Calculated properties

C$_6$H$_{26}$As$_2$Mn$_3$N$_8$S$_6$ (P$\bar{1}$, triclinic)
functional: r²SCAN+rVV10
average Bader charge of Mn: 1.36 e
average Bader charge of C: 0.33 e
average Bader charge of As: 0.77 e
average Bader charge of N: -0.99 e
average Bader charge of H: 0.23 e
average Bader charge of S: -0.94 e